rhombohedral Zr₃Ni₈Ga (R3m) by r2SCAN meta-GGA -> electronic DOS at the Fermi energy 0.66 per eV per atom
tetragonal Y₂Sc (I4/mmm) by r2SCAN meta-GGA -> electronic DOS at the Fermi energy 1.06 per eV per atom
monoclinic Ti₈C₄N₃ (C2/m) by r2SCAN meta-GGA -> electronic DOS at the Fermi energy 0.29 per eV per atom
Ba2SrCaAu (P4/mmm) by r2SCAN meta-GGA -> electronic DOS at the Fermi energy 0.72 per eV per atom
hexagonal YbZnPb (P6₃mc) by r2SCAN meta-GGA -> electronic DOS at the Fermi energy 0.25 per eV per atom
Cu2Cd Laves phase (P63/mmc) by r2SCAN meta-GGA -> electronic DOS at the Fermi energy 0.33 per eV per atom
cubic BaAlGe (P2₁3) by r2SCAN meta-GGA -> electronic DOS at the Fermi energy 0.17 per eV per atom
orthorhombic Sr₈Co₈O₂₃ (Fmm2) by r²SCAN+U -> electronic DOS at the Fermi energy 0.087 per eV per atom
CoNiB2 (Amm2) by r2SCAN meta-GGA -> electronic DOS at the Fermi energy 0.28 per eV per atom
orthorhombic Sr₂Rh₂ZnIn (Ibam) by r2SCAN meta-GGA -> electronic DOS at the Fermi energy 0.39 per eV per atom
hexagonal Ti₃Nb₃Ge₂Si (P6̄2m) by r2SCAN meta-GGA -> electronic DOS at the Fermi energy 0.53 per eV per atom
CeCuAl3 (I4mm) by r2SCAN meta-GGA -> electronic DOS at the Fermi energy 0.36 per eV per atom
CaPd2Zn9 (P6/mmm) by r2SCAN meta-GGA -> electronic DOS at the Fermi energy 0.33 per eV per atom
Sc6As2SeS3 (C2/m) by r2SCAN meta-GGA -> electronic DOS at the Fermi energy 0.42 per eV per atom
Zr4PdPt (Cmmm) by r2SCAN meta-GGA -> electronic DOS at the Fermi energy 0.49 per eV per atom
tetragonal Mg₂TiPt₃ (P4/mmm) by r2SCAN meta-GGA -> electronic DOS at the Fermi energy 0.38 per eV per atom
tetragonal Cr₅As₄ (I4/m) by r2SCAN meta-GGA -> electronic DOS at the Fermi energy 0.40 per eV per atom
orthorhombic Ba₃TaAs₄ (Pnma) by r²SCAN+rVV10 -> electronic DOS at the Fermi energy 0.13 per eV per atom
rhombohedral Sc₄HfAl₂ (R3̄m) by r2SCAN meta-GGA -> electronic DOS at the Fermi energy 0.87 per eV per atom
monoclinic Mg₂Ag₄ZnGa₂ (C2/m) by r2SCAN meta-GGA -> electronic DOS at the Fermi energy 0.27 per eV per atom
tetragonal MgMoNi₁₄ (P4/mmm) by r2SCAN meta-GGA -> electronic DOS at the Fermi energy 0.94 per eV per atom
HfRuPdGa (I-4m2) by r2SCAN meta-GGA -> electronic DOS at the Fermi energy 0.24 per eV per atom
orthorhombic Ca₂Pt₅Si₃ (Ibam) by r2SCAN meta-GGA -> electronic DOS at the Fermi energy 0.52 per eV per atom
tetragonal Ti₃Co₅B₂ (P4/mbm) by r2SCAN meta-GGA -> electronic DOS at the Fermi energy 0.37 per eV per atom
U2Tc3Si5 (P4/mnc) by r2SCAN meta-GGA -> electronic DOS at the Fermi energy 0.69 per eV per atom
orthorhombic Ce₂Pt₈P (Amm2) by r2SCAN meta-GGA -> electronic DOS at the Fermi energy 0.68 per eV per atom
tetragonal MnZnAl₂ (I4̄m2) by r2SCAN meta-GGA -> electronic DOS at the Fermi energy 0.27 per eV per atom
monoclinic Pd₂PtAg₆ (C2/m) by r2SCAN meta-GGA -> electronic DOS at the Fermi energy 0.25 per eV per atom
tetragonal Rb₄PdSbCl₁₂ (P4/mmm) by r²SCAN+rVV10 -> electronic DOS at the Fermi energy 0.23 per eV per atom
Pd9AuTe2 (P4/mmm) by r2SCAN meta-GGA -> electronic DOS at the Fermi energy 0.59 per eV per atom
LaAgZnAl (F-43m) by r2SCAN meta-GGA -> electronic DOS at the Fermi energy 0.35 per eV per atom
orthorhombic PdPt₂Zn₈ (Immm) by r2SCAN meta-GGA -> electronic DOS at the Fermi energy 0.26 per eV per atom